Simulation summary

SrAg6Sb2 (P4/mmm, tetragonal) by r2SCAN meta-GGA -> R(450 nm) 47 %, R(550 nm) 46 %, R(633 nm) 42 %, R(650 nm) 43 %
YAgSe2 (P212121, orthorhombic), V_Ag, in the growth that favours it most by r2SCAN with HSE06 band edges -> defect formation energy at mid-gap -0.30 eV
aluminium titanate (C2/c, monoclinic) by r2SCAN meta-GGA -> volume 9.4 Å³ per atom
Ba3As2O (Pbam, orthorhombic), at 300 K by r2SCAN+rVV10 -> lattice thermal conductivity (k_L) 0.98 W/m-K, k_L (no isotope scattering) 0.99 W/m-K, lattice thermal conductivity at a grain size of 100 nm 0.87 W/m-K, lattice thermal diffusivity 0.71 mm²/s, C_V/V 1.39 MJ/(m³ K), heat-capacity-weighted mean anharmonic linewidth relative to frequency (%) 3.6
ZnTeO4 (P2/c, monoclinic) by r2SCAN meta-GGA -> bulk modulus K 148 GPa
Hf4V2C3S3 (C2/c, monoclinic) by r2SCAN meta-GGA -> V–C nearest-neighbor distance 2.16 angstrom, Hf–C nearest-neighbor distance 2.24 angstrom, V–S nearest-neighbor distance 2.57 angstrom
K3Ho(PO4)2(10-1) (P21/m, monoclinic), terminated by 3 O over K, from the bulk band edges by HSE06 hybrid DFT (remark: 4f levels left out) -> surface electron affinity (EA) -0.58 eV
Hf4GeC3 (P63/mmc) by r2SCAN meta-GGA -> electric field gradient V_zz at Ge -19.6 ×10²¹ V/m², asymmetry parameter η of the Ge EFG tensor 0.00, magnitude of e²qQ/h at the Ge site 92.7 MHz, Ge NQR frequency ν_NQR (highest line) 15.4 MHz
YbS2Cl2 (P-1, triclinic) by r2SCAN+rVV10 -> occupied Cl 3p band centre relative to E_F -4.65 eV
Fe3Ga2 (R-3m, rhombohedral) by MACE-MPA-0 (machine-learned potential) -> elastic modulus C44 41.34 GPa, ν (Hill average) 0.312, longitudinal wave speed c_L in a polycrystal 4.973 km/s, transverse elastic wave velocity in the polycrystal 2.597 km/s, Debye temperature from elastic constants 357.9 K
CsKLi2Te2 (P4mm) by r2SCAN meta-GGA -> mean clamped-ion dielectric constant 4.132, long-wavelength refractive index n_∞ averaged over polarisation directions 2.033, birefringence Δn (n_e − n_o) -0.073
Nb2Ru5Ir (Pbam, orthorhombic) by r2SCAN meta-GGA -> volume-specific absorption cross-section σ_abs/V of a small sphere in H₂O (400–700 nm) 6.9 μm²/μm³, volume-specific absorption cross-section σ_abs/V of a small sphere in H₂O (700–1350 nm) 3.7 μm²/μm³
BeZn4Se5 (I-4), on the lattice of BeCd4Se5 by PBEsol+D3(BJ) -> average electron effective mass 0.09 m0
Cs2EuP4O12 (I-4) by r2SCAN shifted to the HSE06 gap -> threshold energy for direct absorption of 1 per micrometer 4.33 eV, theoretical absorption onset relative to the band gap 1.16 eV, threshold energy for direct absorption of 10 per micrometer 4.45 eV, optical absorption coefficient for vertical transitions at a wavelength of 589 nm 0.00 per μm, ideal PCE at 0.5 μm absorber thickness (direct transitions only) 0.1 %
K2NpS3 (C2/m, monoclinic) by r2SCAN+rVV10 -> average electron effective mass 15.00 m0
BaZn3Sn4O12 (Im-3, cubic), V_O by r2SCAN with HSE06 band edges (remark: further charges may be stable) -> (+2/0) transition level above the valence band 2.64 eV, (+2/0) transition level below the conduction band 0.31 eV
C10H12N2O8S2 (P-1, triclinic) by HSE06+D3 -> theoretical band gap E_g 5.16 eV
SrAgBi(110) (F-43m, cubic), 10.0 Å film by TM (remark: doubtful: it includes the strain energy of another functional's geometry) -> surface formation energy 0.67 J/m²
MgLaPd2Ga (I-4m2, tetragonal) by TM -> theoretical band gap E_g 0.00 eV
pseudowollastonite-type barium metagermanate by r2SCAN meta-GGA -> shear modulus 30.1 GPa, Young modulus 77.9 GPa, Poisson's ratio (μ) 0.29, theoretical density 4.68 g/cc, bulk modulus 60.9 GPa, elastic anisotropy (universal index) 0.44 [observed: BaGeO3 (hexagonal): density 4.73 g/cm³]
amorphous Se-Ge-In (28 at.% Ge and 18 at.% In, balance Se) by r2SCAN+rVV10 (remark: a learned potential made the glass) -> density (d) 5.133 g/cc, Young modulus 31.988 GPa, average atomic coordination 3.224, average bond length 2.586 angstrom, formation energy per atom (E_form) -0.314 eV/atom
Y2TiSb4F30 (C2/m, monoclinic) by r2SCAN meta-GGA -> weighted surface energy of the Wulff shape 0.14 J/m², area fraction of the dominant facet family in the Wulff shape 57 %, Wulff shape flatness 2.49, elongation of the Wulff shape 1.2, Wadell sphericity of the Wulff polyhedron 0.72, energy of formation for a particle 5 nanometres in size -3.010 eV/atom
sanmartinite (zinc tungsten oxide) by r2SCAN meta-GGA -> RMS atomic displacement (Zn, a axis, 298 K) 0.082 angstrom, √⟨u_b²⟩ of Zn at 298 K 0.096 angstrom, RMS atomic displacement (W, a axis, 298 K) 0.071 angstrom
Mg2IrPd (P4/mmm, tetragonal) by r2SCAN meta-GGA -> average atomic basin volume of magnesium from Bader analysis 5.1 Å3, average atomic basin volume of iridium from Bader analysis 27.4 Å3, average atomic basin volume of palladium from Bader analysis 22.8 Å3